Crystal	Symmetry	Case	observed	Theory	Remark	Result
SrGaP (strontium gallium phosphide)	Pnma, no. 62	-	-	HSE06	doubtful: it includes the strain energy of another functional's geometry	formation energy -0.88 eV atom⁻¹
CaMn2(P2O7)2	P1, no. 1	-	-	r2SCAN+U shifted to the HSE06 gap	-	photon energy hν at the 1 per micron onset of direct absorption 3.05 eV; calculated onset–gap separation (E_onset − E_gap) 0.00 eV; photon energy hν at the 10 per micron onset of direct absorption 3.33 eV; absorption coefficient at 589 nm from direct transitions 0.00 per μm; ideal PCE at 0.5 μm absorber thickness (direct transitions only) 4.0 %
C17H16O2	P-1, no. 2	-	-	r2SCAN+rVV10	-	H–O nearest-neighbor distance 1.01 Å; C–H nearest-neighbor distance 1.08 Å; C–O nearest-neighbor distance 1.24 Å; shortest C–C distance 1.39 Å
Mg3NiRh2	Cmmm	-	-	r2SCAN	-	slope of ln(magnetic moment) vs. ln(volume) 6.08; K 115 GPa
yavapaiite-type BaSn(PO4)2	-	N_O defect, 8j site at (0.02, 0.26, 0.31)	-	r2SCAN with HSE06 band edges	-	transition level ε(0/-1) measured from the VBM 2.68 eV; transition level ε(0/-1) measured down from the CBM 3.26 eV
Pb2CdTeO6	C2/c, no. 15	-	Pb2CdTeO6 (monoclinic): density 8.932 g/cm³ (calculated from X-ray cell)	r2SCAN	-	elastic shear modulus 37.8 GPa; Young's modulus of elasticity 102 GPa; Poisson coefficient 0.35; density 8.83 g/cm3; K 111 GPa; A_U 0.20
TlCr3S5	C2/m	-	-	HSE06	-	calculated direct band gap 2.03 eV; calculated energy gap including spin-orbit interaction 1.58 eV
ordered CdAs0.5P0.5	P21/c, no. 14	-	-	HSE06	-	formation energy -0.11 eV atom⁻¹